Calculations on potassium-site thulium in KTP-type KGeO5P (4a site at (0.12, 0.78, 0.25)) with r2SCAN with HSE06 band edges (remark: further charges may be stable) yield an emission FWHM at 300 K for hole capture in charge state 0 of 0.80 eV.
Calculations on In on Cd's site in Cu2CdSiTe2Se2 [Fmm2] with r2SCAN+rVV10 with HSE06 band edges yield an emission FWHM at 300 K for hole capture in charge state 0 of 0.32 eV.
Calculations on a nitrogen antisite on the germanium site in BeGeN2 [Pna2_1] with r2SCAN with HSE06 band edges yield an emission FWHM at 300 K for hole capture in charge state -1 of 0.51 eV.
Calculations on niobium-site titanium in NbAlSr2O6 [Fm-3m] with r2SCAN with HSE06 band edges yield a FWHM at 300 K of the luminescence from electron capture by a centre of charge 0 of 0.62 eV.
Calculations on N vacancy in SrCaNF [R3m] with r2SCAN with HSE06 band edges (remark: further charges may be stable) yield an emission FWHM at 300 K for hole capture in charge state +1 of 0.44 eV.
With r2SCAN with HSE06 band edges, we obtain for Co on Ba's site in rhombohedral BaTiO3 [R3m] a FWHM at 300 K of the luminescence from electron capture by a centre of charge +1 of 0.63 eV.
Calculations on Mg on Al's site in AgAlGe2O6 [C2/c] with r2SCAN with HSE06 band edges (remark: further charges may be stable) yield a FWHM at 300 K of the luminescence from electron capture by a centre of charge 0 of 0.60 eV.
With r2SCAN with HSE06 band edges, we obtain for Sc vacancy in YScO3 [Pnma] (remark: further charges may be stable) a FWHM at 300 K of the luminescence from electron capture by a centre of charge +1 of 1.07 eV.
With r2SCAN with HSE06 band edges, we obtain for oxygen-site chlorine in Mg2Li2P3O9N [P2_13] (Wyckoff site 12b, x = 0.01, y = 0.89, z = 0.21) an emission FWHM at 300 K for hole capture in charge state -1 of 0.88 eV.
With r2SCAN+rVV10 with HSE06 band edges, we obtain for Al on Zr's site in Cs2Ac2ZrSe6 [C2/m] a FWHM at 300 K of the luminescence from electron capture by a centre of charge 0 of 0.49 eV.
Calculations on a vacancy on the selenium sublattice in Pt2TlSe3 [P-3m1] with r2SCAN with HSE06 band edges (remark: further charges may be stable) yield an emission FWHM at 300 K for hole capture in charge state -1 of 0.23 eV.
Calculations on nitrogen-site oxygen in monoclinic Li3BN2 (Wyckoff position 4e at (0.49, 0.2, 0.13)) with r2SCAN with HSE06 band edges yield an emission FWHM at 300 K for hole capture in charge state 0 of 0.93 eV.